compound  symmetry  system  functional  remark  result
K3LiPa2S6  C2/m  -  r2SCAN+rVV10 shifted to the HSE06 gap  -  calculated blueshift of the absorption onset from the bandgap 0.00 eV; optical absorption edge at 10 μm⁻¹ (direct transitions only) 4.73 eV; direct-transition absorption coefficient α(589 nm) 0.00 per μm; ideal solar conversion efficiency of a 0.5 micron thick PV cell without phonon-assisted absorption 13.8 %
Mn2Ni2SbTe  F-43m  -  r2SCAN  -  ρ 7.58 g/cm3; cohesive energy 3.79 eV per atom; electronic DOS g(EF) 0.19 per eV per atom
Cs2CrCl4  I4/mmm  -  r2SCAN+U+rVV10  -  cell volume per atom 30.8 Å3/atom
Zr2Ti2IrCu  P4/mmm  (1,1) superlattice  MACE-MPA-0 (machine-learned potential)  -  arithmetic mean of the Voigt and Reuss shear moduli 47.32 GPa; aggregate Young's modulus Y (VRH) 127.7 GPa; elastic tensor component C11 187.2 GPa; elastic tensor component C12 105.0 GPa; elastic tensor component C13 124.9 GPa; elastic tensor component C33 192.3 GPa
Ba2NiPt4Sn3  P-4m2  -  r2SCAN  -  (ρλ)_max (worst transport axis) 42.3 ×10⁻¹⁶ Ω m²; degree of spin polarization of the current 20 %
YVCo3  P4/nmm  -  r2SCAN  -  ρ 6.81 g/cm3; energy above the convex hull of competing phases 93 meV per atom; cohesive energy 4.65 eV per atom; electronic DOS g(EF) 0.91 per eV per atom
V2ReSi  Ama2  -  r2SCAN  -  (ρλ)_max (worst transport axis) 12.4 ×10⁻¹⁶ Ω m²
Sr2ScAlS5  Cmc21  at 600 K  r2SCAN  -  median group velocity vg of the heat carriers in the most thermally resistive direction 2.3 km/s; median relaxation time τ of the heat carriers in the most thermally resistive direction 7.4 ps
MgCd3S4  P-43m  V_Mg defect  r2SCAN+rVV10 with HSE06 band edges  further charges may be stable  E(2+/4+) - E_VBM 0.06 eV; E_CBM - E(2+/4+) 2.63 eV; E(2-/-) - E_VBM 1.49 eV; E_CBM - E(2-/-) 1.20 eV
RbUH2Br8  P-1  -  r2SCAN+rVV10  -  net spin moment 0.08 μB per atom
Si-III  -  n-type carriers  r2SCAN with spin–orbit coupling  The undoped crystal's own electrons and holes change the coefficient by 10 μV/K or more up to 10²⁰ per cm³ at 300 K, up to 10²⁰ at 600 K and up to 10²⁰ at 900 K, and the second set's often at heavier doping and lower temperature too. Those values hang on the overlap, and on giving electrons and holes the same relaxation time. r2SCAN can close a real gap. HSE06 gives these bands no gap  S at carrier concentration 1e+18 cm⁻³ and T = 600 K -5 uV/K; S at carrier concentration 1e+19 cm⁻³ and T = 600 K -10 uV/K; S at carrier concentration 1e+20 cm⁻³ and T = 600 K -59 uV/K; S at carrier concentration 1e+21 cm⁻³ and T = 600 K -122 uV/K
Sr2TlSi2  Cmmm  -  r2SCAN  -  N(EF) with SOC 0.41 per eV per atom